First-principles data

Calculations on rock-salt NaF (Fm-3m) (-1% biaxial strain in the (001) plane) with PBE yield an energy relative to the unstrained cell of 0.919 meV/atom and a mean in-plane stress, positive in tension of -1.097 GPa.
With LDA, we obtain for trigonal TiSi$_{2}$C$_{3}$ (P3m1) (-0.75% isotropic strain within the (0001) plane) a volume of 10.7 Å³ per atom.